DFT results

Calculations on Na3Pb2NpSe6 (C2/m) with r²SCAN+rVV10 yield a lead 6s density of states at the Fermi energy per eV per lead atom of 0.30, a lead 6p density of states at the Fermi energy per eV per lead atom of 0.027, a neptunium 6d density of states at the Fermi energy per eV per neptunium atom of 0.12, a neptunium 5f density of states at the Fermi energy per eV per neptunium atom of 0.50 and a selenium 4p density of states at the Fermi energy per eV per selenium atom of 0.42.

Calculations on tetragonal Ca2Ga4Ir3Pd (P-4m2) with r2SCAN meta-GGA yield a calcium 3d density of states at the Fermi energy per eV per calcium atom of 0.20, an iridium 5d density of states at the Fermi energy per eV per iridium atom of 0.39, a palladium 4d density of states at the Fermi energy per eV per palladium atom of 0.12, a gallium 4s density of states at the Fermi energy per eV per gallium atom of 0.058 and a gallium 4p density of states at the Fermi energy per eV per gallium atom of 0.31.

Calculations on tetragonal B2Fe5Mn2Si (P4/mbm) with r2SCAN meta-GGA yield a manganese 3d density of states at the Fermi energy per eV per manganese atom of 0.15, an iron 3d density of states at the Fermi energy per eV per iron atom of 0.53, a silicon 3p density of states at the Fermi energy per eV per silicon atom of 0.060 and a boron 2p density of states at the Fermi energy per eV per boron atom of 0.043.

Calculations on monoclinic C3Ge3Ta4Ti2 (C2/c) with r2SCAN meta-GGA yield a titanium 3d density of states at the Fermi energy per eV per titanium atom of 1.02, a tantalum 5d density of states at the Fermi energy per eV per tantalum atom of 0.69, a germanium 4s density of states at the Fermi energy per eV per germanium atom of 0.026, a germanium 4p density of states at the Fermi energy per eV per germanium atom of 0.31 and a carbon 2p density of states at the Fermi energy per eV per carbon atom of 0.071.

With r2SCAN meta-GGA, we obtain for orthorhombic Ba2Ga5Pt (Cmcm) a barium 5d density of states at the Fermi energy per eV per barium atom of 0.24, a platinum 5d density of states at the Fermi energy per eV per platinum atom of 0.13, a gallium 4s density of states at the Fermi energy per eV per gallium atom of 0.033 and a gallium 4p density of states at the Fermi energy per eV per gallium atom of 0.26.

Calculations on orthorhombic Co5Ir (Pmmn) with r2SCAN meta-GGA yield a cobalt 3d density of states at the Fermi energy per eV per cobalt atom of 0.63 and an iridium 5d density of states at the Fermi energy per eV per iridium atom of 0.48.

With r2SCAN meta-GGA, we obtain for tetragonal AgAu2In2 (P4/mbm) a silver 4d density of states at the Fermi energy per eV per silver atom of 0.032, a gold 5d density of states at the Fermi energy per eV per gold atom of 0.086, an indium 5s density of states at the Fermi energy per eV per indium atom of 0.20 and an indium 5p density of states at the Fermi energy per eV per indium atom of 0.25.

Calculations on tetragonal O19Sc20 (I4/m) with r2SCAN meta-GGA yield a scandium 3d density of states at the Fermi energy per eV per scandium atom of 0.71 and an oxygen 2p density of states at the Fermi energy per eV per oxygen atom of 0.064.